First-principles data

Task: estimate the rVV10 result for TiPtS2Se2 (P-3m1).
Answer: C44 14.24 GPa and isotropic Poisson ratio (VRH) 0.273

Q: What does MACE-MPA-0 (machine-learned potential) give for Sn2Cd4SeTe5 (#156)?
A: The C44 is 18.08 GPa, the isotropic Poisson ratio (VRH) is 0.329, the speed of sound (longitudinal, polycrystalline) is 3.163 km/s, the polycrystalline shear wave velocity is 1.598 km/s and the Debye temperature from elastic constants is 173.1 K.

Task: estimate the PET-OMat-S (machine-learned potential) result for the Au-Pd-In compound Au2PdIn (#139).
Answer: C44 21.72 GPa and isotropic Poisson ratio (VRH) 0.415

Q: What does DFT (PBEsol) give for CdAu2SiTe4 (#121)?
A: The C44 is 23.70 GPa, the isotropic Poisson ratio (VRH) is 0.364, the speed of sound (longitudinal, polycrystalline) is 3.265 km/s, the polycrystalline shear wave velocity is 1.509 km/s and the Debye temperature from elastic constants is 162.5 K.

Task: estimate the MACE-MPA-0 (machine-learned potential) result for Hf6N2O (P-31m).
Answer: C44 91.04 GPa, isotropic Poisson ratio (VRH) 0.293, speed of sound (longitudinal, polycrystalline) 5.001 km/s, polycrystalline shear wave velocity 2.708 km/s and Debye temperature from elastic constants 361.7 K

Q: What does PET-OMat-S (machine-learned potential) give for Zn5Hg2STe6 (#160)?
A: The C44 is 15.95 GPa, the isotropic Poisson ratio (VRH) is 0.314, the speed of sound (longitudinal, polycrystalline) is 3.234 km/s, the polycrystalline shear wave velocity is 1.686 km/s and the Debye temperature from elastic constants is 180.4 K.